Computed values

We ran r2SCAN on AuMgCa4 (C2/c, No. 15) and found that its average volume of calcium atoms by Bader partitioning is 21.3 Å³, its average volume of magnesium atoms by Bader partitioning is 68.7 Å³ and its average volume of gold atoms by Bader partitioning is 47.1 Å³.
We ran r2SCAN on SrScIn (P4/nmm) and found that its average volume of strontium atoms by Bader partitioning is 24.6 Å³, its average volume of scandium atoms by Bader partitioning is 15.3 Å³ and its average volume of indium atoms by Bader partitioning is 57.2 Å³.
We ran r2SCAN on Sc4BiPSe2 (P2/m) and found that its average volume of scandium atoms by Bader partitioning is 11.6 Å³, its average volume of bismuth atoms by Bader partitioning is 36.1 Å³, its average volume of phosphorus atoms by Bader partitioning is 29.5 Å³ and its average volume of selenium atoms by Bader partitioning is 30.7 Å³.
When C25H30Ag2B2F8N10O2 (P1) is calculated with r2SCAN+rVV10, the average volume of silver atoms by Bader partitioning is 20.3 Å³, the average volume of boron atoms by Bader partitioning is 1.0 Å³, the average volume of carbon atoms by Bader partitioning is 9.0 Å³, the average volume of oxygen atoms by Bader partitioning is 16.0 Å³, the average volume of nitrogen atoms by Bader partitioning is 13.2 Å³ and the average volume of hydrogen atoms by Bader partitioning is 5.5 Å³.
When NiBa2P2 (C2/m, No. 12) is calculated with r2SCAN+rVV10, the average volume of barium atoms by Bader partitioning is 26.7 Å³, the average volume of nickel atoms by Bader partitioning is 16.5 Å³ and the average volume of phosphorus atoms by Bader partitioning is 27.3 Å³.
We ran r2SCAN on BaPt4Al6 (P-6m2) and found that its average volume of barium atoms by Bader partitioning is 22.9 Å³, its average volume of platinum atoms by Bader partitioning is 31.5 Å³ and its average volume of aluminum atoms by Bader partitioning is 7.4 Å³.
We ran r2SCAN on Y8CSe3S4 (R-3m, No. 166) and found that its average volume of yttrium atoms by Bader partitioning is 15.4 Å³, its average volume of carbon atoms by Bader partitioning is 22.4 Å³, its average volume of selenium atoms by Bader partitioning is 30.2 Å³ and its average volume of sulfur atoms by Bader partitioning is 27.9 Å³.
We ran r2SCAN on SnMg2K4Ge (Amm2, No. 38) and found that its average volume of potassium atoms by Bader partitioning is 26.6 Å³, its average volume of magnesium atoms by Bader partitioning is 19.1 Å³, its average volume of tin atoms by Bader partitioning is 80.3 Å³ and its average volume of germanium atoms by Bader partitioning is 71.7 Å³.
When AgCuCa (P-6m2, No. 187) is calculated with r2SCAN, the average volume of calcium atoms by Bader partitioning is 14.5 Å³, the average volume of copper atoms by Bader partitioning is 22.2 Å³ and the average volume of silver atoms by Bader partitioning is 27.6 Å³.
When PaRb2CsO4 (C2/m, No. 12) is calculated with r2SCAN, the average volume of cesium atoms by Bader partitioning is 32.5 Å³, the average volume of rubidium atoms by Bader partitioning is 26.7 Å³, the average volume of protactinium atoms by Bader partitioning is 16.8 Å³ and the average volume of oxygen atoms by Bader partitioning is 16.9 Å³.
When SnZnAg2 (P4/mmm, No. 123) is calculated with r2SCAN, the average volume of silver atoms by Bader partitioning is 19.2 Å³, the average volume of zinc atoms by Bader partitioning is 13.6 Å³ and the average volume of tin atoms by Bader partitioning is 23.5 Å³.
We ran r2SCAN on GaCu3Sr (Imma, No. 74) and found that its average volume of strontium atoms by Bader partitioning is 20.0 Å³, its average volume of copper atoms by Bader partitioning is 17.8 Å³ and its average volume of gallium atoms by Bader partitioning is 21.3 Å³.
We ran r2SCAN on Cr5Ir (Cmmm) and found that its average volume of chromium atoms by Bader partitioning is 12.0 Å³ and its average volume of iridium atoms by Bader partitioning is 20.2 Å³.
We ran r2SCAN on AuHf3C (Cmcm, No. 63) and found that its average volume of hafnium atoms by Bader partitioning is 14.8 Å³, its average volume of gold atoms by Bader partitioning is 28.1 Å³ and its average volume of carbon atoms by Bader partitioning is 14.5 Å³.
When Pb3CaCl4F4 (P4mm, No. 99) is calculated with r2SCAN, the average volume of calcium atoms by Bader partitioning is 12.8 Å³, the average volume of lead atoms by Bader partitioning is 20.5 Å³, the average volume of chlorine atoms by Bader partitioning is 27.5 Å³ and the average volume of fluorine atoms by Bader partitioning is 12.8 Å³.
When C18H4CuF10N2O4 (P-1) is calculated with r2SCAN+rVV10, the average volume of copper atoms by Bader partitioning is 10.5 Å³, the average volume of carbon atoms by Bader partitioning is 8.4 Å³, the average volume of oxygen atoms by Bader partitioning is 15.1 Å³, the average volume of nitrogen atoms by Bader partitioning is 12.3 Å³, the average volume of hydrogen atoms by Bader partitioning is 4.9 Å³ and the average volume of fluorine atoms by Bader partitioning is 15.7 Å³.
We ran r2SCAN+rVV10 on C8H4O8Pb2 (P-1) and found that its average volume of lead atoms by Bader partitioning is 21.5 Å³, its average volume of hydrogen atoms by Bader partitioning is 5.8 Å³, its average volume of carbon atoms by Bader partitioning is 6.0 Å³ and its average volume of oxygen atoms by Bader partitioning is 15.1 Å³.
When Au4Cs5F (I4, No. 79) is calculated with r2SCAN, the average volume of cesium atoms by Bader partitioning is 39.8 Å³, the average volume of gold atoms by Bader partitioning is 51.0 Å³ and the average volume of fluorine atoms by Bader partitioning is 21.2 Å³.
We ran r2SCAN+rVV10 on C7H8N2S (P21/c, No. 14) and found that its average volume of carbon atoms by Bader partitioning is 9.8 Å³, its average volume of hydrogen atoms by Bader partitioning is 5.8 Å³, its average volume of nitrogen atoms by Bader partitioning is 14.9 Å³ and its average volume of sulfur atoms by Bader partitioning is 23.8 Å³.
We ran r2SCAN+U on Cr2Sr3O6 (I4/mmm, No. 139) and found that its average volume of strontium atoms by Bader partitioning is 16.1 Å³, its average volume of chromium atoms by Bader partitioning is 8.9 Å³ and its average volume of oxygen atoms by Bader partitioning is 14.0 Å³.
We ran r2SCAN on Sc2AgGa3 (Pmm2) and found that its average volume of scandium atoms by Bader partitioning is 12.1 Å³, its average volume of silver atoms by Bader partitioning is 22.3 Å³ and its average volume of gallium atoms by Bader partitioning is 20.5 Å³.
When LiCuP4O12 (Cc) is calculated with r2SCAN, the average volume of lithium atoms by Bader partitioning is 3.5 Å³, the average volume of copper atoms by Bader partitioning is 8.4 Å³, the average volume of phosphorus atoms by Bader partitioning is 2.9 Å³ and the average volume of oxygen atoms by Bader partitioning is 16.1 Å³.
We ran r2SCAN on Sn2Pd3Mg (C2/m, No. 12) and found that its average volume of magnesium atoms by Bader partitioning is 6.6 Å³, its average volume of palladium atoms by Bader partitioning is 21.1 Å³ and its average volume of tin atoms by Bader partitioning is 21.5 Å³.
We ran r2SCAN+U+rVV10 on TiSrRbBr6 (Cc, No. 9) and found that its average volume of rubidium atoms by Bader partitioning is 27.6 Å³, its average volume of strontium atoms by Bader partitioning is 21.4 Å³, its average volume of titanium atoms by Bader partitioning is 10.4 Å³ and its average volume of bromine atoms by Bader partitioning is 37.2 Å³.
When Tl3CaIn3I8 (R-3m) is calculated with r2SCAN+rVV10, the average volume of thallium atoms by Bader partitioning is 33.8 Å³, the average volume of calcium atoms by Bader partitioning is 14.9 Å³, the average volume of indium atoms by Bader partitioning is 32.2 Å³ and the average volume of iodine atoms by Bader partitioning is 50.8 Å³.
We ran r2SCAN on RbKB2F8 (R-3m, No. 166) and found that its average volume of rubidium atoms by Bader partitioning is 26.6 Å³, its average volume of potassium atoms by Bader partitioning is 18.3 Å³, its average volume of boron atoms by Bader partitioning is 1.0 Å³ and its average volume of fluorine atoms by Bader partitioning is 15.7 Å³.
We ran r2SCAN on Al3Sr3Ge2SbO14 (P321, No. 150) and found that its average volume of strontium atoms by Bader partitioning is 17.1 Å³, its average volume of aluminum atoms by Bader partitioning is 3.5 Å³, its average volume of germanium atoms by Bader partitioning is 8.0 Å³, its average volume of antimony atoms by Bader partitioning is 8.7 Å³ and its average volume of oxygen atoms by Bader partitioning is 15.4 Å³.
When isokite (CaMgPO4F) is calculated with r2SCAN, the average volume of calcium atoms by Bader partitioning is 11.9 Å³, the average volume of magnesium atoms by Bader partitioning is 4.5 Å³, the average volume of phosphorus atoms by Bader partitioning is 2.8 Å³, the average volume of oxygen atoms by Bader partitioning is 14.8 Å³ and the average volume of fluorine atoms by Bader partitioning is 12.6 Å³.
We ran r2SCAN on CaLa3Zn2 (Pmc21) and found that its average volume of calcium atoms by Bader partitioning is 17.3 Å³, its average volume of lanthanum atoms by Bader partitioning is 29.6 Å³ and its average volume of zinc atoms by Bader partitioning is 36.3 Å³.
When GaCu3Ac4O12 (Im-3m, No. 229) is calculated with r2SCAN, the average volume of copper atoms by Bader partitioning is 7.2 Å³, the average volume of gallium atoms by Bader partitioning is 6.5 Å³, the average volume of actinium atoms by Bader partitioning is 19.5 Å³ and the average volume of oxygen atoms by Bader partitioning is 11.3 Å³.
We ran r2SCAN on In4AuZr5 (P4/mmm, No. 123) and found that its average volume of zirconium atoms by Bader partitioning is 17.7 Å³, its average volume of gold atoms by Bader partitioning is 24.3 Å³ and its average volume of indium atoms by Bader partitioning is 25.4 Å³.
When HfPd6Cu (P4/mmm) is calculated with r2SCAN, the average volume of hafnium atoms by Bader partitioning is 12.1 Å³, the average volume of palladium atoms by Bader partitioning is 16.1 Å³ and the average volume of copper atoms by Bader partitioning is 11.8 Å³.